PbTaS2 (P63/mmc)
functional: DFT (r2SCAN)
unit cell volume (Z = 2): 175.1 Å³

MgZn₃S₄ (P4̄3m, #215)
functional: r2SCAN+rVV10
volume of the unit cell: 160.9 Å³
number of formula units Z: 1

SrV₃O₈ (P2₁/m, #11)
functional: PBE+U
cell volume: 328.3 Å³
number of atoms in the cell: 24
volume per atom: 13.68 Å³

AgMnF4 (P21/c)
functional: hybrid DFT (HSE06)
unit cell volume: 173.0 Å³
number of atoms in the cell: 12

KNi₃InS₂ (R3̄m, #166)
functional: DFT (r2SCAN)
unit cell volume (hexagonal axes): 436.8 Å³
number of formula units Z: 3

La₂Zr₂O₇ (Fd3̄m, #227)
functional: DFT-PBEsol
unit-cell volume (88 atoms): 1238 Å³
volume per atom: 14.07 Å³

KB₃H (I4/mmm, #139)
functional: DFT (r2SCAN)
unit cell volume: 261.8 Å³
number of formula units Z: 4

Sr₂Cd₂SiGe (P4mm, #99)
functional: optPBE-vdW
volume of the conventional unit cell: 160.2 Å³
number of atoms in the cell: 6
volume per atom: 26.71 Å³

zincblende MgTe
functional: SevenNet-l3i5 (machine-learned potential)
conventional cell volume (Z = 4): 276.9 Å³

Cu₃AgZn₂Si₂S₈ (C2, #5)
functional: DFT-PBEsol
unit-cell volume (32 atoms): 581.8 Å³

ZnCoGeO4 (P4122)
functional: r2SCAN+U
unit cell volume (28 atoms): 290.6 Å³
volume per atom: 10.38 Å³

AuSi₂P₃ (Imm2, #44)
functional: DFT (r2SCAN)
unit-cell volume: 229.2 Å³
number of atoms in the cell: 12

NiAg₈ (I4/mmm, #139)
functional: DFT (r2SCAN)
cell volume V (18 atoms): 297.3 Å³

AgCuSb (F4̄3m, #216)
functional: DFT-PBEsol
unit cell volume: 238.6 Å³
number of formula units Z: 4
volume per atom: 19.89 Å³

Sn4F4I3Br (Cm)
functional: r2SCAN+rVV10
volume of the conventional unit cell (Z = 2): 618.7 Å³
volume per atom: 25.78 Å³

ScPt₂Cu (I4/mmm, #139)
functional: PET-MAD-S 1.6 (machine-learned potential)
cell volume (8 atoms): 122.0 Å³

InN (P6̄m2, #187)
functional: PET-OMat-S (machine-learned potential)
unit-cell volume (2 atoms): 27.14 Å³

TaNb₃P₄ (Pmm2, #25)
functional: PET-MAD-S 1.6 (machine-learned potential)
volume of the conventional unit cell (8 atoms): 127.3 Å³

MoMnZnAl9 (P-6m2)
functional: DFT-PBE
unit-cell volume: 192.9 Å³
number of atoms in the cell: 12
volume per atom: 16.08 Å³

BaSrPdMg (R3m, #160)
functional: PET-OMat-S (machine-learned potential)
unit cell volume (hexagonal axes, 12 atoms): 465.8 Å³
volume per atom: 38.82 Å³

Sc₃Ru₂Al (P4/mmm, #123)
functional: HISS
unit-cell volume (6 atoms): 103.9 Å³
volume per atom: 17.32 Å³

Ga₅P₄Sb (Cm, #8)
functional: PET-OMAD-S (machine-learned potential)
unit cell volume (20 atoms): 430.0 Å³

Cu2SeS (P3m1)
functional: DFT (r2SCAN)
unit-cell volume (4 atoms): 77.52 Å³
volume per atom: 19.38 Å³

Zr₃Ga (P6₃/mmc, #194)
functional: DFT-PBEsol
cell volume V: 159.5 Å³
number of formula units Z: 2

Mo₂TeS₃ (Cm, #8)
functional: PBE+D3(BJ)
unit cell volume (24 atoms): 455.3 Å³
volume per atom: 18.97 Å³

Mn₃Fe (Pm3̄m, #221)
functional: DFT (LDA)
unit cell volume (Z = 1): 39.84 Å³
volume per atom: 9.960 Å³

FeB-type HfSi
functional: hybrid DFT (HSE06)
unit cell volume (8 atoms): 135.9 Å³

Sr₂Mn₂O₅ (Pbam, #55)
functional: MACE-MPA-0 (machine-learned potential)
remark: not the ground state
unit cell volume (Z = 2): 239.9 Å³
volume per atom: 13.33 Å³

In₃O₄ (Fd3̄m, #227)
functional: DFT-PBE
volume of the unit cell (56 atoms): 826.9 Å³
volume per atom: 14.77 Å³

CaBeO₂ (P3₁21, #152)
functional: DFT (r2SCAN)
unit-cell volume (Z = 3): 125.9 Å³

In₂SbAs (P4̄m2, #115)
functional: DFT-PBEsol
volume of the unit cell: 125.5 Å³
number of formula units Z: 1

LiYPtSn (F4̄3m, #216)
functional: DFT (r2SCAN)
conventional cell volume (Z = 4): 301.3 Å³
volume per atom: 18.83 Å³